Q: What does vdW-DF give for the titanium tin sulfide TiSn2S6 [P-31m, trigonal]?
A: The unit cell volume is 219.4 Å³ and the number of formula units Z is 1.

Task: estimate the GGA-PBEsol result for the calcium palladium silver silicide CaPdAgSi2 [I-4m2, tetragonal].
Answer: unit cell volume (Z = 2) 177.4 Å³